Simulation summary

CdGa<sub>4</sub>P<sub>4</sub>Se (R3m); DFT (r2SCAN); volume of the unit cell (hexagonal axes) 649.3 Å³; number of atoms in the cell 30
PtAlSi (F-43m); PBEsol+SOC; volume of the unit cell (Z = 4) 194.0 Å³
Ce<sub>3</sub>Pt<sub>4</sub> (R-3); DFT (r2SCAN); volume of the unit cell (hexagonal axes, Z = 6) 932.8 Å³
ordered CuCl<sub>0.75</sub>Br<sub>0.25</sub> (P3m1); PET-MAD-S 1.6 (machine-learned potential); volume of the unit cell (8 atoms) 159.7 Å³
Na<sub>2</sub>HfTaO<sub>6</sub> (P4/mmm); DFT-PBEsol; volume of the unit cell (Z = 1) 129.9 Å³; volume per atom 12.99 Å³
In<sub>2</sub>Sn<sub>5</sub> (Immm); DFT-PBEsol; volume of the unit cell 374.4 Å³; number of formula units Z 2; volume per atom 26.74 Å³
LaCuO2 (P63/mmc); DFT (r2SCAN); volume of the unit cell (Z = 2) 144.6 Å³
powellite (calcium molybdate); DFT (r2SCAN); volume of the unit cell (24 atoms) 312.4 Å³; volume per atom 13.02 Å³
TaWSe<sub>2</sub>Te<sub>2</sub> (P3m1); rVV10; volume of the unit cell 148.7 Å³; number of atoms in the cell 6
indium vanadate (InVO<sub>4</sub>) (I4<sub>1</sub>/amd); DFT (r2SCAN); volume of the unit cell 293.3 Å³; number of formula units Z 4
YCu<sub>2</sub>P<sub>2</sub> (P-3m1); DFT (r2SCAN); volume of the unit cell 84.12 Å³; number of atoms in the cell 5
ScNbO4 (Cmc21); DFT-PBE; volume of the unit cell 313.5 Å³; number of formula units Z 4; volume per atom 13.06 Å³
Cs<sub>4</sub>Nb<sub>20</sub>S<sub>41</sub> (R3m); r2SCAN+rVV10; volume of the unit cell (hexagonal axes, 195 atoms) 4861 Å³; volume per atom 24.93 Å³
IrPd<sub>7</sub> (Fm-3m); r2SCAN+SOC; volume of the unit cell 473.2 Å³; number of atoms in the cell 32
C<sub>7</sub>H<sub>6</sub>O<sub>4</sub> (P-1); r2SCAN+rVV10; volume of the unit cell 608.6 Å³; number of atoms in the cell 68
Na<sub>5</sub>LiO<sub>3</sub> (Cmme); DFT-PBE; volume of the unit cell 486.4 Å³; number of atoms in the cell 36
GaV<sub>4</sub>N<sub>2</sub>S (P-6m2); DFT (r2SCAN); volume of the unit cell 95.12 Å³; number of atoms in the cell 8; volume per atom 11.89 Å³
ilmenite-type NiMnO<sub>3</sub>; DFT (LDA); volume of the unit cell (hexagonal axes, Z = 6) 260.8 Å³; volume per atom 8.692 Å³
AgPt<sub>3</sub> (Pmmm); DFT (r2SCAN); volume of the unit cell 62.74 Å³; number of atoms in the cell 4
Y<sub>2</sub>PCl<sub>3</sub> (P4/mmm); DFT-PBE; volume of the unit cell (Z = 1) 163.5 Å³; volume per atom 27.25 Å³
RbSrFe<sub>3</sub>O<sub>6</sub> (P2<sub>1</sub>); r2SCAN+U; volume of the unit cell 400.6 Å³; number of atoms in the cell 22
ZrTiWSi<sub>6</sub> (P2); DFT-PBEsol; volume of the unit cell 129.2 Å³; number of atoms in the cell 9
Ti2Ni (I4/mcm); DFT (r2SCAN); volume of the unit cell (12 atoms) 179.3 Å³
cesium auride oxide (Cs<sub>3</sub>AuO) (Pm-3m); r2SCANh; volume of the unit cell (Z = 1) 193.7 Å³
TiVN (P2<sub>1</sub>/c); DFT (r2SCAN); volume of the unit cell 134.0 Å³; number of atoms in the cell 12
MgSn<sub>2</sub>O<sub>3</sub> (Pmm2); SevenNet-l3i5 (machine-learned potential); volume of the unit cell 230.6 Å³; number of formula units Z 2
SrTiIrGa (F-43m); hybrid DFT (HSE06); volume of the unit cell (16 atoms) 285.7 Å³
NbCoP (P2<sub>1</sub>/m); DFT (r2SCAN); volume of the unit cell (18 atoms) 227.7 Å³
TaMoCuAl<sub>5</sub> (P4/mmm); DFT-PBEsol; volume of the unit cell 119.3 Å³; number of formula units Z 1; volume per atom 14.91 Å³
Ba<sub>4</sub>Si<sub>23</sub> (Pm-3n); DFT (r2SCAN); volume of the unit cell 1110 Å³; number of atoms in the cell 54
Sn<sub>2</sub>AsTe (P2/m); r2SCAN+rVV10; volume of the unit cell (16 atoms) 458.7 Å³; volume per atom 28.67 Å³
Co<sub>2</sub>Pd<sub>3</sub>Ni<sub>3</sub> (Pmmm); HISS (remark: doubtful: the cell isn't fully relaxed); volume of the unit cell 109.5 Å³; number of formula units Z 1; volume per atom 13.69 Å³